Calculated properties

compound; symmetry; system; experiment; method; result
LaCo₂Ge₂; No. 139; -; -; r2SCAN+DMFT at 600 K with a fixed double counting; "magnetic ions' share of the states at the poorer edge of the gap by DMFT, taken as 0 if there is no gap or a wide band sets it 0.00 %; electronic heat capacity coefficient by DMFT 26.40 mJ/(mol K²)"
Ba₂AlGe₂; No. 72; -; -; DFT (r2SCAN); "energy above hull 37 meV/atom; cohesive energy 3.68 eV/atom; states at Fermi level 0.52 per eV per atom; unenhanced Sommerfeld coefficient 6.15 mJ/(mol K²); density 4.61 g/cm³"
Li2O2; P42/mnm; -; Li2O2 (P63/mmc): standard entropy 13.5 cal/(mol K) (298 K); DFT (r2SCAN); "vibrational entropy (50 K) 2.4 J/(mol K); vibrational entropy (100 K) 12.4 J/(mol K); vibrational entropy (200 K) 38.8 J/(mol K); vibrational entropy (298 K) 64.0 J/(mol K); vibrational entropy (600 K) 121.2 J/(mol K); vibrational entropy (1000 K) 169.2 J/(mol K)"
HfIr₂Si₂; No. 139; -; -; DFT (r2SCAN); "energy above hull 82 meV/atom; cohesive energy 6.90 eV/atom; states at Fermi level 0.29 per eV per atom; unenhanced Sommerfeld coefficient 3.45 mJ/(mol K²); density 13.43 g/cm³; formation energy with spin-orbit coupling -0.887 eV/atom"
Sc₂HfP₂; No. 127; -; -; DFT (r2SCAN); "energy above hull 79 meV/atom; cohesive energy 5.54 eV/atom; states at Fermi level 0.49 per eV per atom; unenhanced Sommerfeld coefficient 5.80 mJ/(mol K²); density 6.14 g/cm³; formation energy with spin-orbit coupling -1.302 eV/atom"
FrZnI₃; No. 36; -; -; r2SCAN+rVV10; "isochoric heat capacity (50 K) 85.5 J/(mol K); isochoric heat capacity (100 K) 109.0 J/(mol K); isochoric heat capacity (200 K) 120.0 J/(mol K); isochoric heat capacity (298 K) 122.5 J/(mol K); isochoric heat capacity (600 K) 124.0 J/(mol K); isochoric heat capacity (1000 K) 124.5 J/(mol K)"
RbCu₂SnF₈; No. 2; -; -; DFT (r2SCAN); "energy above hull 93 meV/atom; cohesive energy 3.85 eV/atom; states at Fermi level 0.27 per eV per atom; unenhanced Sommerfeld coefficient 7.8 mJ/(mol K²); density 4.28 g/cm³; formation energy with spin-orbit coupling -2.280 eV/atom"
Ti₂TaVN₂; No. 99; (100) in-plane biaxial strain of -0.5%; -; PBEsol+DMFT; electronic heat capacity coefficient γ 10.008 mJ/(mol K²)
Rh₂AlGa; No. 166; (2+2) SL; -; PBEsol+DMFT; electronic heat capacity coefficient γ 2.964 mJ/(mol K²)
Fe₅Al₄Si; No. 123; -; -; PBEsol+DMFT; electronic heat capacity coefficient γ 46.02 mJ/(mol K²)
Mg₃ZnO₄; No. 221; -; -; DFT (r2SCAN); "isochoric heat capacity (50 K) 8.0 J/(mol K); isochoric heat capacity (100 K) 43.2 J/(mol K); isochoric heat capacity (200 K) 116.8 J/(mol K); isochoric heat capacity (298 K) 152.8 J/(mol K); isochoric heat capacity (600 K) 186.4 J/(mol K); isochoric heat capacity (1000 K) 194.4 J/(mol K)"
SrAgAuZn; No. 160; -; -; DFT (r2SCAN); "energy above hull 47 meV/atom; cohesive energy 2.82 eV/atom; states at Fermi level 0.39 per eV per atom; unenhanced Sommerfeld coefficient 3.72 mJ/(mol K²); density 8.00 g/cm³; formation energy with spin-orbit coupling -0.435 eV/atom"
SrRuSi3; I4mm; -; -; PBEsol+DMFT; electronic heat capacity coefficient γ 5.135 mJ/(mol K²)
ScGaGe; Cmcm; -; -; DFT (r2SCAN); "energy above hull 68 meV/atom; cohesive energy 4.14 eV/atom; states at Fermi level 0.51 per eV per atom; unenhanced Sommerfeld coefficient 3.57 mJ/(mol K²); density 5.70 g/cm³"
Heusler Co₂ZrSn; -; -; -; DFT (r2SCAN); "isochoric heat capacity (50 K) 21.6 J/(mol K); isochoric heat capacity (100 K) 61.2 J/(mol K); isochoric heat capacity (200 K) 87.2 J/(mol K); isochoric heat capacity (298 K) 94.0 J/(mol K); isochoric heat capacity (600 K) 98.4 J/(mol K); isochoric heat capacity (1000 K) 99.2 J/(mol K)"
MnP-type RuP; -; -; -; DFT (r2SCAN); "isochoric heat capacity (50 K) 8.6 J/(mol K); isochoric heat capacity (100 K) 21.8 J/(mol K); isochoric heat capacity (200 K) 37.6 J/(mol K); isochoric heat capacity (298 K) 43.4 J/(mol K); isochoric heat capacity (600 K) 48.2 J/(mol K); isochoric heat capacity (1000 K) 49.2 J/(mol K)"
Y2MgS3; I4/mmm; -; -; DFT (r2SCAN); "energy above hull 53 meV/atom; cohesive energy 5.16 eV/atom; states at Fermi level 0.25 per eV per atom; unenhanced Sommerfeld coefficient 3.54 mJ/(mol K²); density 4.09 g/cm³"
YbWF₆; No. 2; -; -; r2SCAN+U; "energy above hull 14 meV/atom; states at Fermi level 0.59 per eV per atom; unenhanced Sommerfeld coefficient 11.20 mJ/(mol K²); density 5.83 g/cm³"
WPd2Ag; P4/mmm; -; -; DFT (r2SCAN); "energy above hull 59 meV/atom; cohesive energy 4.78 eV/atom; states at Fermi level 0.47 per eV per atom; unenhanced Sommerfeld coefficient 4.40 mJ/(mol K²); density 13.48 g/cm³; formation energy with spin-orbit coupling -0.008 eV/atom"
FeAs₄(110) surface; No. 12; 10.5-Å-thick slab; -; PBEsol+DMFT; electronic heat capacity coefficient γ 4.675 mJ/(mol K²)
LaBi₂O₄Te; No. 123; -; -; DFT (r2SCAN); "energy above hull 37 meV/atom; cohesive energy 4.64 eV/atom; states at Fermi level 0.14 per eV per atom; unenhanced Sommerfeld coefficient 2.56 mJ/(mol K²); density 7.74 g/cm³; formation energy with spin-orbit coupling -1.768 eV/atom"
Sc₂Co₆B; No. 139; -; -; DFT (r2SCAN); "energy above hull 113 meV/atom; cohesive energy 4.91 eV/atom; states at Fermi level 0.42 per eV per atom; unenhanced Sommerfeld coefficient 8.91 mJ/(mol K²); density 7.08 g/cm³"
Y₈Pd₂Zn; No. 12; -; -; DFT (r2SCAN); "energy above hull 45 meV/atom; cohesive energy 4.26 eV/atom; states at Fermi level 0.99 per eV per atom; unenhanced Sommerfeld coefficient 25.6 mJ/(mol K²); density 5.53 g/cm³"
ScV₂Ru₃; No. 123; -; -; DFT (r2SCAN); "energy above hull 15 meV/atom; cohesive energy 5.82 eV/atom; states at Fermi level 0.71 per eV per atom; unenhanced Sommerfeld coefficient 10.02 mJ/(mol K²); density 8.71 g/cm³"
L12 Ti₃Hg; -; -; -; DFT (r2SCAN); "energy above hull 35 meV/atom; cohesive energy 3.74 eV/atom; states at Fermi level 0.60 per eV per atom; unenhanced Sommerfeld coefficient 5.64 mJ/(mol K²); density 7.94 g/cm³; formation energy with spin-orbit coupling -0.158 eV/atom"
NaCaVO₄; No. 63; -; -; DFT (r2SCAN); "isochoric heat capacity (50 K) 24.5 J/(mol K); isochoric heat capacity (100 K) 64.4 J/(mol K); isochoric heat capacity (200 K) 111.3 J/(mol K); isochoric heat capacity (298 K) 134.4 J/(mol K); isochoric heat capacity (600 K) 160.3 J/(mol K); isochoric heat capacity (1000 K) 169.4 J/(mol K)"
Y₄Ru₃In; No. 123; -; -; DFT (r2SCAN); "energy above hull 55 meV/atom; cohesive energy 5.09 eV/atom; states at Fermi level 0.54 per eV per atom; unenhanced Sommerfeld coefficient 10.24 mJ/(mol K²); density 7.58 g/cm³"
Sr₂ZnGa₅; No. 63; -; -; DFT (r2SCAN); "energy above hull 71 meV/atom; cohesive energy 2.84 eV/atom; states at Fermi level 0.29 per eV per atom; unenhanced Sommerfeld coefficient 5.36 mJ/(mol K²); density 5.39 g/cm³"
Bi₆Ti₃RuO₁₈; No. 1; -; -; DFT (r2SCAN); "energy above hull 6 meV/atom; cohesive energy 4.97 eV/atom; states at Fermi level 0.16 per eV per atom; unenhanced Sommerfeld coefficient 10.6 mJ/(mol K²); density 8.17 g/cm³; formation energy with spin-orbit coupling -1.820 eV/atom"
Pd₂Cu₃Ga₈; No. 65; -; -; DFT (r2SCAN); "energy above hull 45 meV/atom; cohesive energy 3.50 eV/atom; states at Fermi level 0.30 per eV per atom; unenhanced Sommerfeld coefficient 9.4 mJ/(mol K²); density 7.80 g/cm³"
YSc2SnC; P4/mmm; -; -; DFT (r2SCAN); "energy above hull 26 meV/atom; cohesive energy 5.44 eV/atom; states at Fermi level 0.50 per eV per atom; unenhanced Sommerfeld coefficient 5.85 mJ/(mol K²); density 5.10 g/cm³; formation energy with spin-orbit coupling -0.833 eV/atom"
Mo₃W₅; No. 229; -; -; PBEsol+DMFT; electronic heat capacity coefficient γ 10.120 mJ/(mol K²)